r2SCAN predicts that ZnAgF6 (space group P-31c, trigonal) has a conduction-band effective mass of 4.60 m0. r²SCAN+U predicts that MnAlW2O8 (space group Pc) has a conduction-band effective mass of 5.30 m0. r²SCAN+rVV10 predicts that HfSrK2Te4 (space group P2/m, monoclinic) has a conduction-band effective mass of 0.51 m0. r2SCAN predicts that Ca4P2ClI (space group R-3m) has a conduction-band effective mass of 0.48 m0. WC gives Ba2SeS2 (space group Cmc2_1, orthorhombic) a conduction-band effective mass of 0.48 m0. MS0 gives CuLuO2 (space group P6_3/mmc, hexagonal) a conduction-band effective mass of 0.66 m0. r²SCAN+D3(BJ) predicts that SiCl2F3Br (space group Cmce, orthorhombic) (at 0.5 GPa) has a conduction-band effective mass of 2.36 m0. PBEsol predicts that Al3GaSb3As (space group Pm, monoclinic) (remark: doubtful: the gap is so narrow that the bands may be inverted) has a conduction-band effective mass of 0.05 m0. HISS predicts that ordered MgS0.8Te0.2 (space group I-4m2, tetragonal) has a conduction-band effective mass of 0.31 m0. r²SCAN+U+rVV10 predicts that MnTlBr4 (space group P-1, triclinic) has a conduction-band effective mass of 1.00 m0. WC predicts that Pt3SnO8 (space group C2/m, monoclinic) has a conduction-band effective mass of 1.52 m0. HSE06 gives LuFCl2 (space group C2/c) a conduction-band effective mass of 1.07 m0. r²SCAN+rVV10 gives Sr8As5Br (space group I-4) a conduction-band effective mass of 0.34 m0. PBEsol gives Ta3Pb4NaO12 (space group Im-3m, cubic) (lattice parameters set to NaBa4Ta3O12 values) a conduction-band effective mass of 0.26 m0. r²SCAN+D3(BJ) gives tetragonal TiCaO3 (+0.75% [110] uniaxial strain) (remark: doubtful) a conduction-band effective mass of 0.83 m0. MVS predicts that ordered Mg0.4Zn0.6S (space group Imm2, orthorhombic) (+1% [010] uniaxial strain) has a conduction-band effective mass of 0.25 m0. r2SCAN gives Dion–Jacobson Ta2NdRbO7 (space group P4/mmm, tetragonal) a conduction-band effective mass of 0.52 m0. r²SCAN+rVV10 gives C10H8Cl2MnN2 (space group Pban, orthorhombic) a conduction-band effective mass of 3.80 m0. r²SCAN+U gives ZnMnGe2O6 (space group C2/c) a conduction-band effective mass of 0.35 m0. r²SCAN+U+rVV10 gives Cs2VBr4F2 (space group C2/m) a conduction-band effective mass of 24.00 m0. HSE06 gives BiGa2Ir4Nb4Sb (space group I-4, tetragonal) (+6.75% shear deformation between [110] and [001]) (remark: doubtful) a conduction-band effective mass of 0.29 m0. r²SCAN+rVV10 predicts that SnF4 (space group Ccce, orthorhombic) has a conduction-band effective mass of 0.54 m0. r²SCAN+U gives CrFeTlF6 (space group Cc, monoclinic) a conduction-band effective mass of 6.20 m0. LDA predicts that Hf2SrBaO6 (space group I-42m, tetragonal) has a conduction-band effective mass of 0.65 m0. r²SCAN+D3(BJ)-ATM predicts that TaScCa2O6 (space group P4/mmm, tetragonal) has a conduction-band effective mass of 0.61 m0. r2SCAN predicts that PdZnTeO6 (space group P-31c, trigonal) has a conduction-band effective mass of 1.40 m0. r2SCAN gives AuNaC2 (space group P4/mmm, tetragonal) a conduction-band effective mass of 0.27 m0. r2SCAN predicts that BaSiO3 (space group P2_12_12_1, orthorhombic) has a conduction-band effective mass of 0.45 m0. r2SCAN gives CaZnAsO4F (space group C2/c, monoclinic) a conduction-band effective mass of 0.43 m0. HSE06+D3 gives a 2D slab of ordered HfS0.5Se1.5 (space group Pmn2_1, orthorhombic) (3L) a conduction-band effective mass of 0.36 m0. r²SCAN+rVV10 predicts that IrSeBr (space group P3m1, trigonal) has a conduction-band effective mass of 0.93 m0.